Computed values

[LDA] sodium azide (#140): average volume per atom = 11.5 A^3/atom
[r²SCAN+U+rVV10] VKRb3Cl6 (#167): average volume per atom = 29.2 A^3/atom
[PET-OMat-S (machine-learned potential)] Fe3PdP (Pm-3m): average volume per atom = 14.8 A^3/atom
[MACE-MPA-0 (machine-learned potential)] GeSi7 (Pmm2), +3% uniaxial strain along [001]: average volume per atom = 21.0 A^3/atom